Simulation summary

Compound & Symmetry & Method & Energy above hull [meV/atom] & Cohesive energy [eV/atom] & States at Fermi level [per eV per atom] & Unenhanced Sommerfeld coefficient [mJ/(mol K²)] & Density [g/cm³] \\
\hline
BaPdAg2In4 & R-3m, no. 166 & r²SCAN & 86 & 3.04 & 0.40 & 7.52 & 7.73 \\
Ca6AgIn5 & P2/m, no. 10 & r²SCAN & 12 & 2.81 & 0.52 & 14.8 & 4.60 \\
Ba2CaMg3 & P4/mmm, no. 123 & r²SCAN & 37 & 1.93 & 0.77 & 10.86 & 2.81 \\
V4Mn5Si & P4/mmm, no. 123 & r²SCAN & 58 & 4.20 & 0.38 & 9.1 & 6.43 \\